Calculated properties

| Formula | Symmetry | Case | Functional | Remark | Highest thermodynamically stable charge state [e] |
|---|---|---|---|---|---|
| ordered Hf0.5Zr0.5O2 | Pc, monoclinic | substitutional lanthanum impurity at the zirconium site (La_Zr), long-range-ordered alloy | HSE06 | the host may rearrange around La_Zr(+2); shallow levels aren't counted | 2 |